Computed values

With r²SCAN with HSE06 band edges, we obtain for Va_Mg in HgMg3S4 (Pmn2_1) (4b position, fractional coordinates 0.25, 0.67, 0.0) (remark: further charges may be stable) an emission FWHM at 300 K for electron capture in charge state -1 of 0.47 eV.
With r²SCAN+rVV10 with HSE06 band edges, we obtain for Va_H in C9H5CrNO4 (P2_1/c) (atomic position 4e: 0.47, 0.16, 0.99) an emission FWHM at 300 K for electron capture in charge state +1 of 0.59 eV.
Calculations on Mo_Tc in scheelite-type KO4Tc with r²SCAN with HSE06 band edges (remark: further charges may be stable) yield an emission FWHM at 300 K for electron capture in charge state 0 of 0.61 eV.
With r²SCAN with HSE06 band edges, we obtain for Zr_Y in YAP (AlO3Y) a FWHM at 300 K of the luminescence from hole capture by a centre of charge 0 of 0.70 eV.